* orthorhombic TiCuGa (Immm): r²SCAN Bader partial charge averaged over Ti sites 1.27 e, Bader partial charge averaged over Cu sites -0.70 e, Bader partial charge averaged over Ga sites -0.57 e